First-principles data

Task: estimate the PBEsol result for the neutral Ni vacancy (site 2 of 3) in VNi₇ in P6̄m2, no. 187 (periodic cell with 24 atoms).
Answer: density of states within about 0.4 eV of the Fermi level 1.537 states/eV per atom

Q: What does r2SCAN give for BaNbF₇ in P2₁/m, no. 11?
A: The static permittivity is 8.8.

Q: What does HSE06 give for Li₂BaCaAs₂ in P3̄m1, no. 164 (at the lattice parameters of Li₂BaCaP₂)?
A: The computed band gap is 1.18 eV.

Q: What does HSE06 give for a sheet of CoCrS2Br2 (-2% uniaxial strain along a shortest lattice vector)?
A: The computed band gap is 1.41 eV.

Task: estimate the EV93 result for Al₄PAsSb₂ in P3m1, no. 156 (remark: doubtful).
Answer: mean electronic relative permittivity 9.472 and long-wavelength refractive index (mean over directions) 3.078

Task: estimate the PBEsol result for La₂SeSCl₂ in Pmn2₁, no. 31.
Answer: volume 23.6 Å³/atom

Q: What does r2SCAN give for Mg₃Ga₂Al₃ in P6₃/mmc, no. 194?
A: The absorption of a small sphere in water (400 to 700 nm) is 6.1 μm²/μm³ and the absorption of a small sphere in water (700 to 1350 nm) is 1.8 μm²/μm³.

Task: estimate the r2SCAN result for Hf₄PdAg in P4/mmm, no. 123.
Answer: logarithmic mean energy of the phonons that couple in r2SCAN 9.6 meV, London penetration depth without defects in r2SCAN 67 nm, coherence length without defects in r2SCAN 326 nm, spread of the superconducting gap over the Fermi surface in r2SCAN 152 % and product of λ and the phonons' mean square energy in r2SCAN 73 meV²

Q: What does r2SCAN+rVV10 give for OsBr₅Cl in P1̄, no. 2?
A: The net moment is 0.00 μB/atom.

Task: estimate the r2SCAN with HSE06's shift result for a-Ta₂O₅–Lu₂O₃ (90 mol% Ta₂O₅, 10 mol% Lu₂O₃) (remark: a learned potential made the glass).
Answer: computed Tauc gap 4.629 eV and refractive index at 633 nm 2.109

Task: estimate the r2SCAN with HSE06 band edges result for interstitial Ag in silver bismuth disulfide (AgBiS₂) in R3̄m, no. 166 (under the most favorable growth conditions for the defect).
Answer: formation energy with Fermi level at valence band top (charge +1) 0.16 eV and formation energy with Fermi level at valence band top (charge 0) 1.26 eV

Q: What does HSE12 give for TmAgSe₂ in P4̄2₁m, no. 113?
A: The largest spin moment on one atom is 1.958 μB.

Task: estimate the GLLB-SC result for tellurium trioxide (TeO₃) in R3̄c, no. 167 (-1% isotropic strain within the (0001) plane).
Answer: computed smallest direct gap 3.161 eV

Task: estimate the PET-OMat-S (machine-learned potential) result for RbKAuAs in P2₁/m, no. 11.
Answer: volume 32.9 Å³/atom

Task: estimate the PBEsol result for a Mg substitutional on Li in LiNi₂P₂ in I4/mmm, no. 139 (1 in every 5 substituted).
Answer: substitution energy 0.12 eV

Q: What does PBEsol give for RbAu₂PSe₄ in I222, no. 23?
A: The hole mass (harmonic mean over directions) is 0.459 m_e.

Q: What does r2SCAN give for Yb₂CdO₂(SO₄) in P1̄, no. 2?
A: The field gradient Vzz (Cd) is 20.6 ×10²¹ V/m², the field gradient's asymmetry (Cd) is 0.16, the field gradient Vzz (S) is 1.98 ×10²¹ V/m², the field gradient's asymmetry (S) is 0.99, the quadrupole coupling size (S) is 3.32 MHz and the highest NQR line (S) is 1.91 MHz.

Task: estimate the r2SCAN result for TiCrAlC in P6₃mc, no. 186.
Answer: field gradient Vzz (Ti) 3.04 ×10²¹ V/m², field gradient's asymmetry (Ti) 0.07, quadrupole coupling size (Ti) 18.1 MHz, highest NQR line (Ti) 3.89 MHz, field gradient Vzz (Cr) -0.89 ×10²¹ V/m² and field gradient's asymmetry (Cr) 0.77

Q: What does r2SCAN+rVV10 give for europium oxyiodide (EuOI) in P4/nmm, no. 129?
A: The barrier to sliding is 5.16 meV/Å² and the barrier to sliding, at the harder gap if there are two is 5.16 meV/Å².

Task: estimate the r2SCAN+SOC result for conduction electrons in BaSrMgSb₂ in Cmc2₁, no. 36 (remark: The undoped crystal's own electrons and holes change the coefficient by 10 μV/K or more up to 10¹⁸ per cm³ at 900 K, and the second set's often at heavier doping and lower temperature too. Those values hang on the gap, and on giving electrons and holes the same relaxation time. r2SCAN usually makes a gap too narrow. HSE06 gives these bands a gap of 0.86 eV).
Answer: highest power factor over relaxation time (300 K) 3.4 ×10¹⁰ W/(m K² s), highest power factor over relaxation time (600 K) 9.2 ×10¹⁰ W/(m K² s) and highest power factor over relaxation time (900 K) 18 ×10¹⁰ W/(m K² s)

Q: What does r2SCAN give for Sc₄AlC₂S in P6̄m2, no. 187?
A: The nearest neighbours (Sc–C) is 2.30 Å, the nearest neighbours (Sc–S) is 2.64 Å and the nearest neighbours (Sc–Al) is 3.18 Å.

Task: estimate the r2SCAN+U result for CaMnTeO6 in P-31c.
Answer: largest spin moment within a sphere 2.61 μB

Q: What does r2SCAN shifted to the HSE06 gap give for PbPa2NpO8 in I-4m2?
A: The computed onset above band gap is 0.70 eV, the onset of direct absorption at 10 per μm is 3.26 eV, the direct absorption at 589 nm is 0.00 per μm and the efficiency of an ideal solar cell 0.5 μm thick by direct absorption is 10.9 %.

Task: estimate the r2SCAN+U result for ZnNiTiO4 in Imma (at 600 K).
Answer: lattice thermal conductivity within one 100 nm grain (a) 3.5 W/(m K), lattice thermal conductivity within one 100 nm grain (b) 5.5 W/(m K) and lattice thermal conductivity within one 100 nm grain (c) 3.2 W/(m K)